crystal	space group	theory	result
orthorhombic Sc$_{6}$Co$_{5}$Ru	No. 71	DFT (r2SCAN)	elastic constant (C44) 62.9 GPa; elastic constant (C55) 80.7 GPa; elastic constant (C66) 63.3 GPa
V2MoSiO6	P1	r2SCAN+U	elastic constant (C24) -16.4 GPa; elastic constant (C25) -40.9 GPa; elastic constant (C26) 4.7 GPa; elastic constant (C34) -3.9 GPa; elastic constant (C35) -5.0 GPa; elastic constant (C36) 4.9 GPa
monoclinic Ti$_{4}$CoNiP$_{2}$	No. 6	DFT (r2SCAN)	elastic constant (C44) 121 GPa; elastic constant (C55) 93.2 GPa; elastic constant (C66) 115 GPa; elastic constant (C15) -11.8 GPa; elastic constant (C25) 6.5 GPa; elastic constant (C35) -19.7 GPa
monoclinic SmCoB$_{5}$O$_{10}$	No. 14	r2SCAN+U	elastic constant (C44) 99.3 GPa; elastic constant (C55) 85.1 GPa; elastic constant (C66) 86.5 GPa; elastic constant (C15) 45.9 GPa; elastic constant (C25) 9.5 GPa; elastic constant (C35) -4.1 GPa